{"formula": "Zr5GeSb3", "sg": "P63/mcm, No. 193", "xc": "r²SCAN", "ħω_ph at 50% of cumulative ρ(77 K) [meV]": 15}
{"formula": "HfNi4Ga", "sg": "Cmmm, No. 65", "xc": "LDA", "V/N [Å³ per atom]": 12.3}
{"formula": "NbNi2Si2", "sg": "I4/mmm, No. 139", "xc": "PET-OMat-S (machine-learned potential)", "bulk modulus B [GPa]": 190}
{"formula": "Ba5Al9", "sg": "R-3m, No. 166", "xc": "r2SCAN, from the optical spectrum", "ωp,intra [eV]": 2.93}